## tris(dimethylamino)methylsilane at 260 °C
B3LYP-D3(BJ) results
reaction energy on oxide: -0.87 eV